The (101) surface of In10SnS14 (Pm) was studied in r2SCAN meta-GGA, where its surface energy equals 0.37 J/m².
Within r2SCAN meta-GGA, Ba4GdPd3O12 (C2/m) is found to have a mean Bader charge (Ba) of 1.62 e, a mean Bader charge (Gd) of 2.11 e, a mean Bader charge (Pd) of 1.48 e and a mean Bader charge (O) of -1.08 e.
Nb on the W site in double perovskite Sr$_{2}$CaWO$_{6}$ (No. 14) was studied in r2SCAN with HSE06 band edges, where its zero phonon line (electron capture at charge 0) equals 3.23 eV, its relaxation energy (electron capture at charge 0) equals 1.30 eV, its mean phonon energy (electron capture at charge 0) equals 50 meV, its lower bound on the Huang Rhys factor (electron capture at charge 0) equals 26.0, its classical barrier to nonradiative capture (electron capture at charge 0) equals 0.71 eV and its emission peak if radiative (electron capture at charge 0) equals 1.93 eV.
ordered Ba$_{0.5}$Ca$_{0.5}$O (No. 62) (calculated at 300 K) was studied in r2SCAN meta-GGA, where its lattice thermal conductivity (a) equals 3.1 W/(m K), its lattice thermal conductivity (b) equals 4.6 W/(m K) and its lattice thermal conductivity (c) equals 3.3 W/(m K).
Within r2SCAN meta-GGA, Ba$_{3}$LaAu$_{2}$Ga$_{6}$ (No. 191) is found to have an absorption of a small sphere in water (400 to 700 nm) of 24 μm²/μm³ and an absorption of a small sphere in water (700 to 1350 nm) of 6.7 μm²/μm³.
La2AgCuSi2 (P-6m2) was studied in r2SCAN meta-GGA, where its volume equals 22.7 Å³ per atom.
Within HSE06 hybrid DFT, ordered ZnTe$_{0.4}$S$_{0.2}$Se$_{0.4}$ (No. 1) is found to have a computed widest gap near the Fermi level of 2.357 eV and a computed gap between filled and empty levels of 2.357 eV.
CuPdSe$_{2}$ (No. 53) was studied in r2SCAN meta-GGA, where its elastic constant (C44) equals 43.4 GPa, its elastic constant (C55) equals 1.4 GPa and its elastic constant (C66) equals -0.1 GPa.
Within GGA-PBEsol, B2Al2P3As (P3m1) is found to have a lowest optical phonon at the zone centre (negative if imaginary) of 78.39 cm⁻¹.
Diffusion of Ti-site Ga via Ti vacancies in hcp Ti (No. 194) was studied in r2SCAN meta-GGA, where its migration barrier (within the (0 0 1) plane) equals 0.85 eV, its top of the highest hop in which the guest moves equals 0.85 eV, its upper bound on the migration barrier (in all three dimensions) equals 1.14 eV, its activation energy of diffusion equals 3.13 eV, its vacancy formation energy equals 2.34 eV and its solute-vacancy binding energy (positive if they attract) equals 0.06 eV.
Zr$_{2}$Pt$_{4}$AlSi$_{3}$ (No. 115) was studied in r2SCAN meta-GGA, where its permittivity at 633 nm (ε1) equals 6.9 and its permittivity at 633 nm (ε2) equals 21.
Mo8Ir (I4/mmm) was studied in MS0 (remark: doubtful: it includes the strain energy of another functional's geometry), where its energy of formation equals 0.06 eV per atom.
Within r2SCAN meta-GGA, Ti2RhPt (P4/mmm) (remark: metallic, and in good metals electrons carry most of the heat) is found to have a bulk over shear modulus of 2.48, a longitudinal sound speed of 5.42 km/s, a transverse sound speed of 2.78 km/s, a mean sound speed of 3.11 km/s, a Debye temperature of 375 K and a minimum lattice thermal conductivity of 1.0 W/(m K).
C$_{18}$H$_{12}$O$_{14}$Y$_{2}$ (No. 2) was studied in HSE06 hybrid DFT, where its computed band gap equals 4.34 eV.
Within r2SCAN meta-GGA, ordered Sr$_{0.5}$Ca$_{0.5}$IrN (No. 115) is found to have an absorption of a small sphere in water (400 to 700 nm) of 25 μm²/μm³ and an absorption of a small sphere in water (700 to 1350 nm) of 5.5 μm²/μm³.
Within HSE06+SOC, electrons in HfTiO4 (Cmmm) is found to have a highest power factor over relaxation time (300 K) of 23 ×10¹⁰ W/(m K² s), a highest power factor over relaxation time (600 K) of 55 ×10¹⁰ W/(m K² s) and a highest power factor over relaxation time (900 K) of 76 ×10¹⁰ W/(m K² s).
Within r2SCAN+U, NaV$_{3}$O$_{6}$ (No. 2) is found to have an electron density of states mass of 8.9 m_e, an effective density of conduction states at 300 K of 6.7e+20 per cm³, a distance to the next conduction band of its spin of 0.00 eV, a distance to the conduction bottom of the other spin of 0.91 eV, a hole mass of 7.3 m_e and a hole density of states mass of 5.5 m_e.
PtIn2 (Fm-3m) (+4.5% shear strain between [110] and [001]) was studied in HSEsol, where its lowest optical phonon at the zone centre (negative if imaginary) equals 136.5 cm⁻¹.
Within BEEF-vdW, AuBeAs (No. 186) is found to have an energy of formation of 0.06 eV per atom.
The (201) face of La$_{2}$Rh$_{2}$Cd (No. 127) was studied in DFT-LDA, where its work function equals 3.42 eV.
ZrSiSb (No. 129) was studied in r2SCAN meta-GGA, where its electrons per atom (filled shells, Zr 4d) equals 3.3, its band centre from the Fermi level (filled shells, Zr 4d) equals -2.05 eV, its electrons per atom (filled shells, Si 3p) equals 2.8, its band centre from the Fermi level (filled shells, Si 3p) equals -2.97 eV, its electrons per atom (filled shells, Sb 5s) equals 1.6 and its band centre from the Fermi level (filled shells, Sb 5s) equals -9.27 eV.
Within GGA-PBEsol, MgB$_{2}$C$_{2}$ (No. 58) is found to have a lowest optical phonon at the zone centre (negative if imaginary) of 146.1 cm⁻¹, a mean lattice thermal conductivity at 300 K of 46.23 W/(m K) and a mean lattice thermal conductivity at 300 K with a single isotope of each element of 52.15 W/(m K).
the VPd$_{2}$/4H-SiC (0001) metal-semiconductor junction was studied in r2SCAN with HSE06 band edges (remark: this method failed its lab check), where its electron barrier equals 1.37 eV and its hole barrier equals 1.76 eV.
Within r2SCAN+SOC, holes in h-BN (P63/mmc) is found to have a Seebeck coefficient at 900 K (doping 1e+18 per cm³) of 832 μV/K, a Seebeck coefficient at 900 K (doping 1e+19 per cm³) of 634 μV/K, a Seebeck coefficient at 900 K (doping 1e+20 per cm³) of 435 μV/K and a Seebeck coefficient at 900 K (doping 1e+21 per cm³) of 236 μV/K.
Cr$_{2}$WF$_{8}$ (No. 2) was studied in r2SCAN+U, where its isochoric specific heat at 298 K equals 0.526 J/(g K).
CuTi$_{2}$O$_{2}$(PO$_{4}$)$_{2}$ (No. 14) was studied in HSE06 hybrid DFT (remark: with a line 87% as strong at 1058 cm⁻¹), where its strongest infrared line in HSE06 equals 712 cm⁻¹.
chalcopyrite LiGaTe$_{2}$ was studied in HSE06+D3, where its volume equals 27.9 Å³ per atom.
Within r2SCAN meta-GGA, Ta$_{5}$Ni$_{4}$P$_{4}$ (No. 87) is found to have a bulk modulus of 242 GPa.
C$_{5}$H$_{5}$NO$_{4}$S (No. 19) was studied in r2SCAN+SOC, where its valence spin splitting equals 0.00 meV and its conduction spin splitting equals 0.00 meV.
BaPtGe$_{3}$ (No. 107) was studied in r2SCAN meta-GGA, where its states at the Fermi level per eV per atom of its element (Ba 5d) equals 0.19, its states at the Fermi level per eV per atom of its element (Pt 5d) equals 0.22, its states at the Fermi level per eV per atom of its element (Ge 4s) equals 0.041 and its states at the Fermi level per eV per atom of its element (Ge 4p) equals 0.30.
Within vdW-DF2, wurtzite AlN (P63mc) (-1.6% biaxial strain in the (11-20) plane) is found to have a computed band gap of 4.37 eV. When unstrained AlN (wurtzite, P63mc) is measured, the band gap is 6.2 eV (298 K).
LaMnN3 (Cmcm) was studied in r2SCAN meta-GGA, where its energy above hull equals 150 meV/atom, its cohesive energy equals 5.09 eV/atom and its density equals 5.87 g/cm³.